{"formula": "RbBr2F", "sg": "P4/mmm", "xc": "r²SCAN+rVV10", "m_e* in the ab plane [m0]": 2.5, "electron effective mass m_e* along the c direction [m0]": 0.16}
{"formula": "Ba1 Se4 Sn1 Sr2", "sg": "Imma", "xc": "r²SCAN+rVV10", "electron mass parallel to the a-axis [m0]": 0.20, "electron mass parallel to the b-axis [m0]": 0.47, "electron effective mass m_e* along the c direction [m0]": 0.76}
{"formula": "Ca1 F5 Ga1", "sg": "P212121", "xc": "r²SCAN", "electron effective mass m_e* along the c direction [m0]": 0.61, "electron mass parallel to the a-axis [m0]": 0.63, "electron mass parallel to the b-axis [m0]": 0.64}
{"formula": "K3 S6 Sc1 Y2", "sg": "C2/m", "xc": "r²SCAN+rVV10", "electron mass parallel to the b-axis [m0]": 0.57, "effective mass m_n* for electrons 5° away from the a axis [m0]": 0.61, "electron m* at 5° relative to the a–b plane normal [m0]": 0.88}
{"formula": "RhP3O9", "sg": "P-1", "xc": "r²SCAN", "electron m* at 16° relative to the a–b plane normal [m0]": 5.8, "effective electron mass at 30° to the a* axis [m0]": 10, "effective mass m_n* for electrons 12° away from [1−10] [m0]": 19}
{"formula": "SrLaAgTeSe2", "sg": "Cmcm", "xc": "r²SCAN+rVV10", "electron mass parallel to the a-axis [m0]": 0.49, "electron effective mass m_e* along the c direction [m0]": 1.3, "electron mass parallel to the b-axis [m0]": 2.3}
{"formula": "Cr2 Mn3 O24 P6 Sn1", "sg": "P1", "xc": "r²SCAN+U", "effective mass m_n* for electrons 5° away from [01−1] [m0]": 3.9, "effective mass m_n* for electrons 5° away from the a axis [m0]": 5.6}
{"formula": "Ba1 Ir1 O6 Pt1", "sg": "P312", "xc": "r²SCAN", "m_e* in the ab plane [m0]": 5.0}